DFT results

LiV₃O₆ (space group P1, triclinic) by spin-polarised G0W0@HSE06 -> margin from the conduction edge up to the lowest empty d level by G0W0 from HSE06 0.00 eV
fluorite-type cobalt fluoride by spin-polarised G0W0@HSE06 -> margin from the conduction edge up to the lowest empty d level by G0W0 from HSE06 1.22 eV
FeF2 (space group Pbca), start: HSE06 by spin-polarised G0W0@HSE06 -> margin from the conduction edge up to the lowest empty d level by G0W0 from HSE06 1.57 eV
CuMn(CO₃)₂ (space group P1̄, triclinic), start: HSE06 by spin-polarised G0W0@HSE06 -> margin from the conduction edge up to the lowest empty d level by G0W0 from HSE06 0.00 eV
LiMnFe₂O₄ (space group P1, triclinic), start: HSE06 by spin-polarised G0W0@HSE06 -> margin from the conduction edge up to the lowest empty d level by G0W0 from HSE06 0.00 eV
Cs₂CrF₆ (space group Fm3̄m, cubic), start: HSE06 by spin-polarised G0W0@HSE06 -> margin from the conduction edge up to the lowest empty d level by G0W0 from HSE06 0.00 eV